Computed values

Calculations on magnesium chromium tungsten oxide (Mg2CrWO6) (P21/c, #14) with HSE06 yield a largest sphere-integrated Cr moment magnitude of 2.51 μ_B and a largest sphere-integrated W moment magnitude of 0.43 μ_B.
With r²SCAN, we obtain for Al2NP (Pmn21) (+1% biaxial strain in the (001) plane) a lowest optical-branch frequency at the BZ center (negative for an imaginary mode) of 109.1 1/cm, a lattice thermal conductivity at room temperature, averaged over x, y and z of 32.62 W/mK and a κ_l,avg (300 K, no isotope scattering) of 32.62 W/mK.
Calculations on valence-band holes in ordered MgTe0.5Se0.5 (P3m1, #156) with HSE06+SOC yield a Seebeck coefficient at 900 K and a carrier concentration of 1e+18 cm⁻³ of 618 uV/K, a Seebeck coefficient at 900 K and a carrier concentration of 1e+19 cm⁻³ of 420 uV/K, a Seebeck coefficient at 900 K and a carrier concentration of 1e+20 cm⁻³ of 227 uV/K and a Seebeck coefficient at 900 K and a carrier concentration of 1e+21 cm⁻³ of 85 uV/K.
With LDA, we obtain for Hf4InC2As (P-6m2) a DOS near E_F (about ±0.2 eV) of 0.405 states/eV per atom.
Calculations on Ba2OP2Sr2 (I4/mmm, #139) (T/K = 300) with r²SCAN+rVV10 yield a 50% thermal conductivity accumulation frequency at 100 nm grain size of 62 1/cm and a 90% thermal conductivity accumulation frequency at 100 nm grain size of 270 1/cm.
Calculations on intermetallic V5Mn4FeCu2 (Pmma, #51) with r²SCAN (remark: the magnetic order is undecided) yield a magnetization M of 0.13 μB/atom.
Calculations on LaNbO12P2S (Cc, #9) with r²SCAN shifted to the HSE06 gap yield a refractive index n_b at 589 nm of 1.73, a n(589 nm) at 6° from c of 1.74 and a refractive index (589 nm, nearly ⊥ bc plane) of 1.77.
With r²SCAN+rVV10, we obtain for the (01-11) surface plane of palladium telluride (PdTe2) (P-3m1, #164) (top layer Te, then Pd) an isotropic surface stress f (tensile positive) of -0.6 N/m.
With HSE06, we obtain for a vacancy of N next to a vacancy of Si in beta-Si3N4 (P63/m) (remark: v_N–v_Si(-4) may not be converged; at or just beyond a band edge in HSE06) a trap level E_t − E_v (3−/4−) of 6.06 eV and a trap depth E_c − E_t (3−/4−) of -0.29 eV.
Calculations on Sc2MgAl (P4/mmm) with r²SCAN yield a volume per atom of 21.1 Å³ per atom.
With optB88-vdW, we obtain for cadmium lanthanum oxide (CdLa3O) (Pm-3m, #221) (+2% [110] uniaxial strain, lateral dimensions fixed) a lowest optical-branch frequency at the BZ center (negative for an imaginary mode) of 62.72 1/cm.
With r²SCAN, we obtain for intermetallic TiNiIrZn (F-43m, #216) a wavelength of the reflectance dip of 520 nm and a reflectance at the dip minimum of 48 %.